First-principles data

1. ordered Si0.5Sn0.25Ge0.25O2 [Cmm2, No. 35]: rigid-ion Morse (force field) conventional cell volume (24 atoms) 227.3 Å³
2. Ba2SnPbO6 [P4/mmm]: GGA-PBE conventional cell volume 155.0 Å³, number of formula units Z 1
3. Pb [I4/mmm, No. 139]: CHGNet 0.3.0 (machine-learned potential) (remark: doubtful) unit cell volume 64.31 Å³, number of atoms in the cell 2
4. tetragonal Br5CsPb2 [I4/mcm, No. 140]: GGA-PBE cell volume 1190 Å³, number of formula units Z 4, volume per atom 37.20 Å³
5. LiSrLaCl6 [P3]: r2SCAN+rVV10 volume of the conventional unit cell 210.4 Å³, number of atoms in the cell 9, volume per atom 23.38 Å³
6. Ag6I8LiNa [F-43m, No. 216]: PET-OMAD-S (machine-learned potential) volume of the conventional unit cell 2215 Å³, number of formula units Z 4
7. Al4CuNbRu4 [Amm2, No. 38]: r²SCAN cell volume (Z = 2) 274.9 Å³, volume per atom 13.74 Å³
8. Cs3CuO3 [P63/m]: r²SCAN unit cell volume 369.5 Å³, number of atoms in the cell 14
9. AsCaO6Sb [P312, No. 149]: r2SCAN+rVV10 unit cell volume 110.6 Å³, number of formula units Z 1
10. YHf2Rh3 [P4/mmm]: GGA-PBEsol unit-cell volume 106.7 Å³, number of atoms in the cell 6
11. Ag4V3 [P6/mmm, No. 191]: GGA-PBEsol volume of the conventional unit cell 105.5 Å³, number of atoms in the cell 7
12. ordered W0.5Mo0.5S0.75Se1.25 [Pm, No. 6]: GFN1-xTB (tight binding) unit-cell volume 221.8 Å³, number of atoms in the cell 12
13. L10 PdZn [P4/mmm]: r2SCAN+rVV10 unit-cell volume 27.56 Å³, number of atoms in the cell 2, volume per atom 13.78 Å³
14. Ge3P4 [P-43m]: GGA-PBEsol unit cell volume (Z = 1) 138.0 Å³
15. NiAuSn2Bi4 [P3]: r2SCAN+rVV10 cell volume (64 atoms) 1800 Å³
16. Ho5In3 [P6_3/mcm, No. 193]: r²SCAN unit-cell volume 455.2 Å³, number of formula units Z 2, volume per atom 28.45 Å³
17. F4Ti [I4/mmm, No. 139]: PBE+D3(BJ) (remark: doubtful) unit cell volume 129.5 Å³, number of formula units Z 2, volume per atom 12.95 Å³
18. ordered Mg0.4Zn0.6Se0.8Te0.2 [R3m, No. 160]: SOGGA unit cell volume (hexagonal axes) 744.2 Å³, number of atoms in the cell 30
19. O4SZn [I-4, No. 82]: GGA-PBE unit cell volume (Z = 2) 191.2 Å³, volume per atom 15.93 Å³
20. Li3NbO4 [P6_3mc, No. 186]: GGA-PBEsol volume of the unit cell (16 atoms) 177.3 Å³, volume per atom 11.08 Å³
21. AlHfLiPt [F-43m, No. 216]: GGA-PBEsol conventional cell volume (16 atoms) 246.6 Å³
22. InSe2Y [R3m, No. 160]: GGA-PBEsol (remark: doubtful: it relaxed to a cell whose proportions differ from the given one's by over 8%) unit cell volume (hexagonal axes, 12 atoms) 328.2 Å³
23. Ag3Pt2 [Immm, No. 71]: HSE06 unit cell volume 164.5 Å³, number of atoms in the cell 10
24. BaGa2Ge2O8 [P2_1/c, No. 14]: GGA-PBE cell volume V 850.7 Å³, number of formula units Z 4